{"compound": "Pt2SeBr2", "space_group": "I-4m2", "method": "r2SCAN+D4", "unit cell volume [Å³]": 246.1, "number of atoms in the cell": 10}
{"compound": "SiF2O3S2", "space_group": "P3121", "method": "rev-vdW-DF2", "volume of the conventional unit cell [Å³]": 373.5, "number of atoms in the cell": 24, "volume per atom [Å³]": 15.56}